Calculations on V3Rh2Ir3 [Immm, no. 71] with DFT-r2SCAN yield a theoretical band gap of 0.00 eV. With r²SCAN+rVV10, we obtain for Ca2Sc2Bi2As [I4/mmm] a ⟨V_Bader⟩(Ca) of 17.0 Å^3, a ⟨V_Bader⟩(Sc) of 12.8 Å^3, a ⟨V_Bader⟩(Bi) of 56.8 Å^3 and a ⟨V_Bader⟩(As) of 30.6 Å^3.